DFT (PBE) predicts that RhRu (P2/m) has a conventional cell volume (8 atoms) of 111.4 Å³.

HSE06+D3(BJ) predicts that 4Hb-TaS₂ (P6₃/mmc) has a cell volume V (Z = 4) of 214.0 Å³ and a volume per atom of 17.84 Å³.

PET-OMat-S (machine-learned potential) gives Pd₃Fe (P4/mmm) (remark: not the ground state) a unit-cell volume (Z = 1) of 58.31 Å³.

PBE+D3(BJ) predicts that rock-salt RbCl has a cell volume of 291.0 Å³, a number of atoms in the cell of 8 and a volume per atom of 36.37 Å³.

r2SCAN+rVV10 gives BeCN₂ (I4̄2d) a volume of the conventional unit cell (32 atoms) of 298.6 Å³ and a volume per atom of 9.330 Å³.

r2SCAN meta-GGA gives Y3CoSi3I (R3m) a unit cell volume (hexagonal axes, Z = 3) of 528.7 Å³.

r2SCAN+rVV10 gives Ba3H2Cl4 (P21/m) a unit cell volume (18 atoms) of 483.8 Å³.

r2SCAN meta-GGA predicts that RuSrBa₂Sb₂O₆ (P3̄m1) has a cell volume V of 197.0 Å³ and a number of atoms in the cell of 12.

r2SCAN meta-GGA gives AlTl₂KF₆ (Fm3̄m) a unit cell volume of 648.8 Å³ and a number of formula units Z of 4.

MACE-MPA-0 (machine-learned potential) gives WFeCo6 (P4/mmm) (remark: not the ground state) a cell volume of 91.78 Å³ and a number of formula units Z of 1.

r2SCAN meta-GGA gives Cd3HgS2Te2 (Pm) a unit-cell volume of 241.9 Å³, a number of atoms in the cell of 8 and a volume per atom of 30.23 Å³.

TM gives RaCd2P2 (P-3m1) a conventional cell volume (5 atoms) of 130.2 Å³ and a volume per atom of 26.03 Å³.

PET-OMat-S+D3(BJ) (machine-learned potential) gives Ba₂S₃ (I4₁md) a cell volume V of 571.3 Å³ and a number of atoms in the cell of 20.

MACE-MPA-0 (machine-learned potential) gives HgBa₂O₃ (C2/c) a unit cell volume of 1003 Å³ and a number of atoms in the cell of 48.

r2SCAN+SOC gives AuK₂BrCl₃ (Amm2) a cell volume (Z = 2) of 429.1 Å³ and a volume per atom of 30.65 Å³.

PET-MAD-S 1.6 (machine-learned potential) predicts that LiKSe₆At₂ (R3) has a unit cell volume (hexagonal axes) of 1152 Å³, a number of atoms in the cell of 30 and a volume per atom of 38.41 Å³.

DFT (PBEsol) gives ScBAlN3 (P3m1) a cell volume V (6 atoms) of 49.67 Å³.

LAK gives CuAgSb (F4̄3m) a volume of the conventional unit cell of 252.9 Å³ and a number of atoms in the cell of 12.

r2SCAN meta-GGA gives Al₄La₃Si₂ (C2/m) a unit cell volume of 430.9 Å³, a number of formula units Z of 2 and a volume per atom of 23.94 Å³.

r2SCAN meta-GGA gives In₃AlP₂Sb₂ (Cm) a volume of the conventional unit cell of 456.0 Å³ and a number of atoms in the cell of 16.

HSE12s predicts that Al₄W₂Nb₃Ti₃ (I4/mmm) has a unit cell volume (24 atoms) of 390.3 Å³.

r2SCAN+U predicts that CrAl₂F₉ (P3̄m1) has a cell volume (12 atoms) of 148.0 Å³.

SevenNet-l3i5 (machine-learned potential) gives Al₃CuRh₂ (P4/mmm) a conventional cell volume (Z = 1) of 80.77 Å³ and a volume per atom of 13.46 Å³.

DFT-LDA predicts that SnCd₂Rb₂Te₄ (C2/m) has a cell volume of 611.4 Å³, a number of atoms in the cell of 18 and a volume per atom of 33.97 Å³.